First-principles data

[DFT-r2SCAN] Co₃Ga₂Ge in Cmmm, applied [100]–[001] shear of +1.2%: softest optical mode frequency at q = 0 (negative if unstable) = 107.7 1/cm
[DFT-r2SCAN] Mn₄Co₈Ga₃As in R3̄m (remark: metallic, and in good metals electrons carry most of the heat): bulk/shear modulus ratio = 1.93, longitudinal wave velocity = 6.16 km s⁻¹, shear wave velocity = 3.41 km s⁻¹, v_m = 3.80 km s⁻¹, θ_D = 502 K, theoretical minimum κ_L = 1.4 W/(m K)
[DFT-r2SCAN] SrSc₂O₂ in P4/nmm: mean atomic volume = 20.3 Å³ per atom
[DFT-r2SCAN] MgHg₄Te₅ in I4̄m2: cutoff MFP giving half of the total lattice thermal conductivity at 300 K by the BTE with the r2SCAN meta-GGA = 34.3 nm, four-phonon contribution to the total scattering rate of heat-carrying phonons at 300 K (BTE, r2SCAN) = 44.2 %
[r2SCAN + spin-orbit coupling] C₁₅H₂₂AlNO in P1̄: bandgap (r2SCAN, SOC included) = 3.24 eV
[r2SCAN+U] Ce2Br5Cl in Pm: mean atomic volume = 30.5 Å³ per atom
[DFT-r2SCAN] Sr₃MgIrO₆ in R3̄c, temperature: 300 K: lattice thermal conductivity along the a axis = 3.4 W/(m K), phonon thermal conductivity along b = 3.4 W/(m K), κ_L along c = 4.8 W/(m K)
[DFT-r2SCAN] Ni₈PtGe₂ in Immm: magnetic moment per atom = 0.05 μ_B/atom
[DFT-r2SCAN] Ti3NbGa2 in P4/mmm: density of electronic states at ε_F = 0.74 per eV per atom
[DFT-r2SCAN] MgCdSi₂P₄ in I4̄, temperature: 300 K: lattice thermal conductivity along the a axis = 14 W/(m K), phonon thermal conductivity along b = 14 W/(m K), κ_L along c = 13 W/(m K)
[DFT-r2SCAN] lanthanum pyrosilicate in P2₁/c: bulk/shear modulus ratio = 2.79, longitudinal wave velocity = 6.11 km s⁻¹, shear wave velocity = 3.01 km s⁻¹, v_m = 3.38 km s⁻¹, θ_D = 412 K, theoretical minimum κ_L = 1.1 W/(m K)
[DFT-HSE06] a-Si₂N₂O, substitutional W impurity at the Si site (WSi) (remark: this method failed its lab check in oxides; a learned potential made the glass): standard deviation of the (+2/+1) charge transition level above the VBM across sites = 0.36 eV, standard deviation of the (+1/0) charge transition level above the VBM across sites = 0.29 eV, standard deviation of the (0/-1) charge transition level above the VBM across sites = 0.21 eV
[r2SCAN+rVV10 with HSE06 band edges] PtO2N2 in R-3m, F on O's site: no. of unpaired e⁻ (charge +1) = 0.00, no. of unpaired e⁻ (charge 0) = 1, no. of unpaired e⁻ (charge -1) = 0.00
[DFT-r2SCAN] V2WPd in Cmmm: plasma frequency ω_p = 4.18 eV, root-mean-square Fermi velocity = 3.39 ×10⁵ m/s, interconnect figure of merit ρλ = 10.9 ×10⁻¹⁶ Ω m², smallest intraband plasma frequency = 2.97 eV, highest plasma frequency ω_p in any direction = 5.00 eV, figure of merit ρλ along the optimal transport axis = 8.21 ×10⁻¹⁶ Ω m²
[DFT-r2SCAN] SrAl2S4 in Cccm: compression modulus = 40 GPa
[DFT-r2SCAN] Y₃Mg₂VS₈ in R3̄m, temperature: 300 K: median mean free path of heat carriers = 100 nm, median heat-carrier speed = 2.8 km s⁻¹, τ_median of heat-conducting phonons = 28 ps
[DFT-r2SCAN] MgAl₃As₃Te in Pmn2₁: compression modulus = 61 GPa
[r2SCAN+U] Ca₁₅NiIr₄O₂₄ in P2: bulk/shear modulus ratio = 2.62, longitudinal wave velocity = 5.78 km s⁻¹, shear wave velocity = 2.91 km s⁻¹, v_m = 3.26 km s⁻¹, θ_D = 418 K, theoretical minimum κ_L = 1.2 W/(m K)
[r2SCAN+rVV10, against HSE06's band edges] Ga₇Te₁₀ in R32, substitutional Ca impurity at the Ga site (CaGa): donor depth below E_c = 1.31 eV, E_A − E_V = 0.64 eV, depth of the defect's deepest level from the nearer band edge = 0.64 eV
[DFT-r2SCAN] Ti₅CrIn₂ in I4/mcm, (1 0 0) facet: γ_surf = 1.77 J/m2
[r2SCAN+rVV10 with HSE06 band edges] interface between Ni(111) and Al₂SiO₅(101): electron Schottky barrier = 3.12 eV
[DFT-r2SCAN] KHgInF6 in P-31c: electron DOS effective mass = 0.73 mₑ, N_C (300 K) = 1.6e+19 cm^-3, CB1–CB2 separation = 0.44 eV, m_h = 36 mₑ, hole DOS effective mass = 35 mₑ, effective density of states for holes at T = 300 K = 5.2e+21 cm^-3
[DFT-HSE06] Sn2S3 in P21/m, (100) surface, ending in S over SnS, from the bulk band edges: E_vac − E_CBM = 4.55 eV; vs experiment: Sn2S3 (Pnma): surface electron affinity 3.56 eV (single crystal, 300 K, XPS and IPES)
[DFT-PBEsol] sodium aluminium hydride in Cmcm: electron effective mass = 0.77 mₑ
[r2SCAN+U] Mn₄O₇F in P1: magnetic moment per atom = 1.08 μ_B/atom
[PET-OMAD-S (machine-learned potential)] CdZnSe₂ in Pmc2₁: formation energy from the elements = -0.61 eV atom⁻¹
[r2SCAN+rVV10] Cs₂Ce₂SeS₃ in P3m1: magnetic moment per atom = 0.00 μ_B/atom
[r2SCAN+U] AgCuF₃ in P4/mmm: ΔE_hull = 55 meV/atom, density = 6.05 g/cm3
[r2SCAN + spin-orbit coupling] Ti₄MnCo₃ in P4/mmm: magnetization due to electron spin = 0.23 T
[r2SCAN + spin-orbit coupling] DyRh₃Si₂ in P6/mmm (remark: The undoped crystal's own electrons and holes change the coefficient by 10 μV/K or more up to 10²¹ per cm³ at 300 K, up to 10²¹ at 600 K and up to 10²¹ at 900 K, and the second set's often at heavier doping and lower temperature too. Those values, of which some even have their sign reversed, hang on the overlap, and on giving electrons and holes the same relaxation time): intrinsic carrier concentration at 300 K = 8.1e+21 cm^-3, intrinsic carrier concentration at 600 K = 8.1e+21 cm^-3, intrinsic carrier concentration at 900 K = 8.2e+21 cm^-3
[DFT-r2SCAN] Nb3Ru4Cu in I4/mmm: resistivity temperature coefficient α at 300 K = 0.37 % per K, electrical resistivity at 77 K = 4.2 μΩ-cm, resistivity of a 8 nm nanowire along the most favorable of the three axes at 300 K = 69 μΩ-cm, current-weighted average electron MFP ⟨ℓ⟩ at 300 K = 20 nm, Drude lifetime τ_D at T = 300 K = 21 fs, carrier thermal conductivity at 300 K according to the Wiedemann–Franz law = 24 W/(m K)
[DFT-r2SCAN] AcNpO₅ in Immm: Ac 6d electron count per atom (filled states) = 0.9, band center ε_6d − E_VBM of occupied Ac states = -2.60 eV, Ac 5f electron count per atom (filled states) = 0.4, band center ε_5f − E_VBM of occupied Ac states = -1.99 eV, Np 6d electron count per atom (filled states) = 1.7, band center ε_6d − E_VBM of occupied Np states = -3.33 eV